{"compound": "tetragonal KGdSe4", "space_group": "#125", "method": "r2SCAN+rVV10", "spacing between the uppermost valence band and the next one of like spin [eV]": 0.61}
{"compound": "monoclinic Li3Ni(AsO4)(CO3)", "space_group": "#11", "method": "r2SCAN+U", "spacing between the uppermost valence band and the next one of like spin [eV]": 0.00}
{"compound": "monoclinic KCeGeS4", "space_group": "#4", "method": "r2SCAN+rVV10", "spacing between the uppermost valence band and the next one of like spin [eV]": 0.00, "magnitude of the VBM offset between spin channels [eV]": 1.42}
{"compound": "monoclinic Mn2ZrF8", "space_group": "#12", "method": "r2SCAN+U", "spacing between the uppermost valence band and the next one of like spin [eV]": 0.09}
{"compound": "monoclinic MnInO3", "space_group": "#11", "method": "r2SCAN+U", "spacing between the uppermost valence band and the next one of like spin [eV]": 0.00}
{"compound": "cubic Y2MnS4", "space_group": "#227", "method": "r2SCAN", "spacing between the uppermost valence band and the next one of like spin [eV]": 0.00}
{"compound": "rhombohedral TlOsO3", "space_group": "#148", "method": "r2SCAN+rVV10", "spacing between the uppermost valence band and the next one of like spin [eV]": 0.37}
{"compound": "orthorhombic Rb2FeO4", "space_group": "#62", "method": "r2SCAN+U", "spacing between the uppermost valence band and the next one of like spin [eV]": 0.00}
{"compound": "Zn2CoTeO6", "space_group": "C2/c", "method": "r2SCAN+U", "spacing between the uppermost valence band and the next one of like spin [eV]": 0.00}
{"compound": "tetragonal MgNiF4", "space_group": "#109", "method": "r2SCAN+U", "spacing between the uppermost valence band and the next one of like spin [eV]": 0.01}
{"compound": "salesite (Cu(IO3)(OH))", "method": "r2SCAN+rVV10", "spacing between the uppermost valence band and the next one of like spin [eV]": 0.00}
{"compound": "triclinic C26H24CoN2O12", "space_group": "#2", "method": "r2SCAN+rVV10", "spacing between the uppermost valence band and the next one of like spin [eV]": 0.07, "magnitude of the VBM offset between spin channels [eV]": 0.34}
{"compound": "trigonal HgInZrI6", "space_group": "#149", "method": "r2SCAN+rVV10", "spacing between the uppermost valence band and the next one of like spin [eV]": 0.36}
{"compound": "triclinic FeTi3Sn2(PO4)6", "space_group": "#1", "method": "r2SCAN+U", "spacing between the uppermost valence band and the next one of like spin [eV]": 1.93, "magnitude of the VBM offset between spin channels [eV]": 1.53}
{"compound": "Rb2VCl4F2", "space_group": "C2/m", "method": "r2SCAN+U+rVV10", "spacing between the uppermost valence band and the next one of like spin [eV]": 0.10}
{"compound": "Rb3Zn2PdF9", "space_group": "P-3m1", "method": "r2SCAN", "spacing between the uppermost valence band and the next one of like spin [eV]": 0.14}
{"compound": "Sc2Cr2O7", "space_group": "C2/m", "method": "r2SCAN+U", "spacing between the uppermost valence band and the next one of like spin [eV]": 0.00}
{"compound": "orthorhombic OsCl3F", "space_group": "#51", "method": "r2SCAN+rVV10", "spacing between the uppermost valence band and the next one of like spin [eV]": 0.00}
{"compound": "Cs2RuCl5F", "space_group": "I4mm", "method": "r2SCAN+rVV10", "spacing between the uppermost valence band and the next one of like spin [eV]": 0.55}
{"compound": "monoclinic Li4MnOF5", "space_group": "#12", "method": "r2SCAN+U", "spacing between the uppermost valence band and the next one of like spin [eV]": 0.05}
{"compound": "monoclinic Li3CoMnO5", "space_group": "#12", "method": "r2SCAN+U", "spacing between the uppermost valence band and the next one of like spin [eV]": 0.04}
{"compound": "orthorhombic MnMoN2", "space_group": "#57", "method": "r2SCAN", "spacing between the uppermost valence band and the next one of like spin [eV]": 0.00}
{"compound": "tetragonal Fr3Co2F7", "space_group": "#139", "method": "r2SCAN+U", "spacing between the uppermost valence band and the next one of like spin [eV]": 0.00}
{"compound": "trigonal TlNiRhCl6", "space_group": "#149", "method": "r2SCAN+U+rVV10", "spacing between the uppermost valence band and the next one of like spin [eV]": 0.01}
{"compound": "LiAc3V2O9", "space_group": "C2", "method": "r2SCAN+U", "spacing between the uppermost valence band and the next one of like spin [eV]": 0.06}
{"compound": "monoclinic C14H12CoN4O2", "space_group": "#15", "method": "r2SCAN+rVV10", "spacing between the uppermost valence band and the next one of like spin [eV]": 0.00, "magnitude of the VBM offset between spin channels [eV]": 0.82}
{"compound": "orthorhombic KSr2RuO5", "space_group": "#71", "method": "r2SCAN", "spacing between the uppermost valence band and the next one of like spin [eV]": 0.00}
{"compound": "orthorhombic KMnScTe3", "space_group": "#63", "method": "r2SCAN+rVV10", "spacing between the uppermost valence band and the next one of like spin [eV]": 0.03}
{"compound": "LiFeF3", "space_group": "P21/m", "method": "r2SCAN+U", "spacing between the uppermost valence band and the next one of like spin [eV]": 1.56}
{"compound": "rhombohedral Cs2NaCrF6", "space_group": "#166", "method": "r2SCAN+U", "spacing between the uppermost valence band and the next one of like spin [eV]": 0.00, "magnitude of the VBM offset between spin channels [eV]": 2.24}
{"compound": "monoclinic CoCr2Se3S", "space_group": "#8", "method": "r2SCAN", "spacing between the uppermost valence band and the next one of like spin [eV]": 0.00}
{"compound": "trigonal KNaOsBr6", "space_group": "#163", "method": "r2SCAN+rVV10", "spacing between the uppermost valence band and the next one of like spin [eV]": 0.01}